DFT results

[r2SCAN+rVV10] Zn2SbBF4 in Pna21: magnetic moment = 0.00 μB per formula unit